r²SCAN+U gives orthorhombic TiMnNiO4 (No. 74) a crystal density of 4.84 g/cm^3 and a formation energy with respect to competing phases of 18 meV/atom.

LDA predicts that trigonal ZnSiBi2 (No. 156) has a mean density of states in a window of roughly ±0.2 eV centred on E_F of 0.341 states/eV per atom and an average band velocity magnitude at E_F of 4.084 10⁵ m/s.

r²SCAN predicts that L12 Cu3Pt (+2.4% uniaxial strain along [001]) has a wavenumber of the lowest-lying optical phonon at the Brillouin zone centre (negative if imaginary) of 132.7 cm-1.

r²SCAN gives tetragonal PbLi2SiO4 (No. 121) a formation energy of -2.32 eV atom⁻¹.

r²SCAN predicts that orthorhombic K2TeSe2 (No. 36) has a magnetic moment of 0.00 μB per atom.

PET-MAD-S 1.6+D3(BJ) (machine-learned potential) gives an ultrathin sheet of monoclinic BiSbTe3 (No. 11) (2 layers) a cleaving energy of 0.33 J/m2.

PBEsol, at 300 K with vibrations predicts that LaAl2Si2 (P-3m1) has a V(300 K) from PBEsol including phonons of 21.49 Å3/atom.

PBEsol predicts that silver subfluoride (Ag2F) (-1% uniaxial strain along [1-100]) has a wavenumber of the lowest-lying optical phonon at the Brillouin zone centre (negative if imaginary) of 78.72 cm-1, a dimensionless electron–phonon coupling λ_el-ph of 0.268 and an average distance an electron travels between collisions at 300 K of 17.22 nm.

DD-RSH-CAM with spin-orbit coupling gives MgZnSe2 (I-42d) a computed lowest direct band-to-band transition energy minus band gap in DD-RSH-CAM of 0.00 eV.

PBEsol predicts that hexagonal SnCu2Pd (No. 187) has a formation energy of 0.08 eV atom⁻¹.

Measurements on Ca2Si (Pnma) find a band gap of 0.9 eV (298 K, from conductivity slope or optical absorption edge, not stated which). r²SCAN predicts that antifluorite dicalcium silicide has a computed smallest valence-to-conduction band gap at the same k-point of 0.787 eV.

PET-OMat-S (machine-learned potential) predicts that orthorhombic CrAlCdS4 (No. 74) has a Voigt–Reuss–Hill shear modulus of 31.12 GPa, an aggregate Young's modulus Y (VRH) of 82.66 GPa, a maximum zone-centre phonon frequency ω_max of the modelled cell of 397.7 cm-1, an energy of mixing ΔE_mix (reference states: CdCr2S4 and CdAl2S4, both in space group Fd-3m) of -1.690 meV/atom, a Poisson's ratio (Hill) of 0.328 and a longitudinal acoustic velocity (polycrystalline average) of 5.626 km s⁻¹.